Formula; Symmetry; Method; Remark; Result
KOsCl6; I-4; r2SCAN; -; "largest local moment 1.64 μB; magnetization 0.00 T; energy gain of the FM state over the most stable alternative spin configuration -16 meV per magnetic atom"
Y3Zn; Pm-3m; r2SCAN; -; "largest local moment 0.23 μB; magnetization 0.10 T; spin polarization ratio at the Fermi energy (absolute value) 55 %; energy gain of the FM state over the most stable alternative spin configuration 7 meV per magnetic atom"
Cs3K2Co2F12; Pm; r²SCAN+U; the magnetic order is undecided; "largest local moment 0.86 μB; magnetization 0.03 T; energy gain of the FM state over the most stable alternative spin configuration 0.0 meV per magnetic atom"
Rb2GaCrCl6; Fm-3m; r²SCAN+U; -; "largest local moment 2.87 μB; magnetization 0.00 T; energy gain of the FM state over the most stable alternative spin configuration -19 meV per magnetic atom"